Computed values

## Ag2HgGeSeS3 (Pmn21), (010) slab
r2SCAN results
surface energy: 0.2 J/m²

## Ca2CoIr3Ge4 (P-4m2)
r2SCAN results
mean Bader basin volume (Ca): 13.0 Å³
mean Bader basin volume (Co): 14.4 Å³
mean Bader basin volume (Ir): 24.1 Å³
mean Bader basin volume (Ge): 15.8 Å³

## MgCdHg2Te4 (P-42m)
r2SCAN results
volume: 35 Å³ per atom

## distrontium cuprate (Immm), 1s core orbital of oxygen, reference: IrO2, in space group 136
r2SCAN results
binding energy from the valence band top: 528.46 eV
binding energy shift: -1.54 eV
initial state part of the shift: -2.50 eV
screening part of the shift: 0.96 eV

## La7Co2Sn3 (Cmmm)
r2SCAN results
nearest neighbours (La–Co): 2.48 Å
nearest neighbours (La–Sn): 3.41 Å

## La3Ag9Ga2 (Immm)
r2SCAN results
interband ε2 (3 eV): 6.5
interband ε2 (5 eV): 6.4

## Ca2InSbN (P4/mmm)
r2SCAN results
shear modulus: 42.6 GPa
Young's modulus: 104 GPa
Poisson ratio: 0.22
density: 4.95 g/cm³
hydrostatic bulk modulus: 61.9 GPa
universal anisotropy index: 0.03

## YScO2Se (P21/m), mobile holes (h⁺)
HSE06 + SOC results
Seebeck coefficient at 300 K (doping 1e+18 per cm³): 543 μV/K
Seebeck coefficient at 300 K (doping 1e+19 per cm³): 346 μV/K
Seebeck coefficient at 300 K (doping 1e+20 per cm³): 164 μV/K
Seebeck coefficient at 300 K (doping 1e+21 per cm³): 41 μV/K

## Rb2NaZnAs2 (Ibam)
HSE06 results
calculated gap of one spin: 1.83 eV

## Zr3GeC (Cmcm)
r2SCAN results
field gradient Vzz (Ge): -2.71 ×10²¹ V/m²
field gradient's asymmetry (Ge): 0.31
quadrupole coupling size (Ge): 12.9 MHz
highest NQR line (Ge): 2.13 MHz
field gradient Vzz (C): -0.33 ×10²¹ V/m²
field gradient's asymmetry (C): 0.45

## Cs2AgCeI6 (Fm-3m)
r2SCAN+U results
magnetisation: 0.025 T

## Y2MnPt3Si4 (P-4m2)
r2SCAN results
mean Bader charge (Y): 1.79 e
mean Bader charge (Mn): 0.53 e
mean Bader charge (Pt): -2.15 e
mean Bader charge (Si): 0.59 e